[PBE] GeSb2Se2Te2 (space group R-3m, no. 166): volume of the conventional unit cell (hexagonal axes, 21 atoms) = 586.3 Å³
[r2SCANh] La7Cu8GaO16 (space group P-1, no. 2): unit cell volume (64 atoms) = 1088 Å³
[PBE] RuNi (space group P4/mmm, no. 123): unit cell volume (2 atoms) = 24.77 Å³, volume per atom = 12.38 Å³
[PBEsol] TiZn (space group P-6m2, no. 187): cell volume = 30.00 Å³, number of atoms in the cell = 2, volume per atom = 15.00 Å³
[MACE-MPA-0 (machine-learned potential)] CdInSbS (space group R3m): unit cell volume (hexagonal axes) = 374.9 Å³, number of atoms in the cell = 12
[r²SCAN] Mn7SnN2 (space group P4/mmm, no. 123): cell volume V (10 atoms) = 131.4 Å³, volume per atom = 13.14 Å³
[HSE06] Ti2PtAl3 (space group R-3m, no. 166): conventional cell volume (hexagonal axes) = 279.0 Å³, number of formula units Z = 3
[r2SCAN+rVV10] CsCl3 (space group R-3m, no. 166): volume of the conventional unit cell (hexagonal axes, 12 atoms) = 367.6 Å³, volume per atom = 30.63 Å³
[PBEsol] Na2Sc2Ti3SnO12 (space group R3, no. 146): volume of the unit cell (hexagonal axes) = 667.8 Å³, number of formula units Z = 3
[PBE+D3(BJ)] Y2C2IBr (space group Cm, no. 8): unit cell volume = 271.6 Å³, number of atoms in the cell = 12
[r2SCAN+rVV10] C17H13F5N2O2 (space group P-1, no. 2): cell volume V (78 atoms) = 723.1 Å³
[r²SCAN] LaCrTeO6 (space group P312, no. 149): volume of the conventional unit cell = 120.4 Å³, number of atoms in the cell = 9
[PBEsol] AgGaSnSe4 (space group Imma, no. 74): unit cell volume = 670.5 Å³, number of formula units Z = 4
[r²SCAN] CsSb2Se4 (space group P-1, no. 2): volume of the unit cell = 461.3 Å³, number of atoms in the cell = 14
[r²SCAN] Sc2AlN3 (space group P6_3/mmc, no. 194): unit cell volume = 147.2 Å³, number of atoms in the cell = 12
[r²SCAN] In4GaAlAs6 (space group Cm, no. 8): unit cell volume = 635.6 Å³, number of atoms in the cell = 24
[r²SCAN] TiWFe4BeSi (space group I4_1md, no. 109): volume of the conventional unit cell (Z = 4) = 358.1 Å³
[MEAM (force field)] Pd4Ni3 (space group R-3m, no. 166): unit-cell volume (hexagonal axes, Z = 3) = 280.5 Å³
[rVV10] NbZr2S3Te3 (space group Cm, no. 8): volume of the unit cell (18 atoms) = 470.8 Å³, volume per atom = 26.15 Å³
[r2SCAN+rVV10] Y4Mg3Rh2 (space group P2/m, no. 10): unit cell volume (9 atoms) = 221.3 Å³
[MACE-MPA-0 (machine-learned potential)] Pd2CuIn3 (space group P4/mmm, no. 123): unit-cell volume = 106.0 Å³, number of atoms in the cell = 6
[PET-OMAD-S+D3(BJ) (machine-learned potential)] Cd2HgIn3Sb3S3 (space group Cm, no. 8): unit cell volume (24 atoms) = 692.2 Å³
[r²SCAN] half-Heusler GdPtBi: volume of the unit cell (Z = 4) = 306.8 Å³
[r²SCAN] NaScHfO4 (space group Pmc2_1, no. 26): cell volume (28 atoms) = 337.7 Å³